Task: estimate the GGA-PBEsol result for AgTaS$_{2}$ (P6$_{3}$/mmc, hexagonal).
Answer: ratio of the largest to the smallest principal resistivity 2.40, smallest principal value of the phonon-limited resistivity tensor at 300 K 110.92 uOhm cm, resistivity of a square wire of width 8 nm at 300 K 156.9 uOhm cm, Drude scattering time τ at 300 K 8.3 fs, plasma frequency (PBEsol) 2.07 eV and electron-phonon resistivity at 77 K in the Ziman approximation 32.07 uOhm cm